Calculated properties

Ni9ZnSi2 (P4/mmm, no. 123) by PET-OMat-S (machine-learned potential) (remark: without LO-TO splitting) → highest zone-center phonon 314 cm⁻¹
LaLiSTe (R-3m), +1.5% biaxial strain in the (10-10) plane by HSE06 hybrid DFT (remark: without LO-TO splitting) → highest zone-center phonon 304 cm⁻¹